monoclinic Zr$_{5}$Hf$_{3}$C$_{4}$S$_{2}$O$_{2}$ (space group Pm, #6) by r²SCAN -> unit-cell volume 222.0 Å³, number of formula units Z 1
W2OsB2 (space group Immm) by r²SCAN -> cell volume 112.9 Å³, number of formula units Z 2
monoclinic BiLiSe (space group P2$_{1}$/m, #11) by PET-OMAD-S+D3(BJ) (machine-learned potential) -> unit cell volume (6 atoms) 142.9 Å³
tetragonal HfNbCN (space group I$\bar{4}$m2, #119) by MACE-MPA-0 (machine-learned potential) -> unit cell volume 185.2 Å³, number of formula units Z 4, volume per atom 11.58 Å³
tetragonal Al$_{4}$InN$_{4}$As (space group I$\bar{4}$, #82) by HSE -> unit-cell volume (Z = 2) 263.8 Å³, volume per atom 13.19 Å³
triclinic Ag$_{3}$SbS$_{2}$TeSe (space group P1, #1) by PET-OMAD-S (machine-learned potential) -> volume of the conventional unit cell (8 atoms) 205.3 Å³, volume per atom 25.67 Å³
monoclinic PbTi$_{4}$SiN$_{2}$ (space group P2/m, #10) by TM -> volume of the unit cell (Z = 1) 110.0 Å³
orthorhombic Na$_{2}$CsAs (space group Pmmn, #59) by AM05 -> volume of the conventional unit cell 270.3 Å³, number of atoms in the cell 8
rhombohedral BiInRb$_{2}$Cl$_{6}$ (space group R3, #146) by r²SCAN -> cell volume (hexagonal axes, 30 atoms) 1055 Å³
rhombohedral AuNi$_{4}$ (space group R$\bar{3}$m, #166) by HSEsol (remark: doubtful: the cell isn't fully relaxed) -> volume of the conventional unit cell (hexagonal axes) 186.3 Å³, number of formula units Z 3
Ca2(BF4)F3 (space group C2/m) by r2SCAN+rVV10 -> conventional cell volume (40 atoms) 548.4 Å³
orthorhombic In$_{3}$NaAs$_{2}$Te$_{2}$ (space group Pmc2$_{1}$, #26) by r2SCAN+rVV10 -> unit-cell volume 516.8 Å³, number of formula units Z 2, volume per atom 32.30 Å³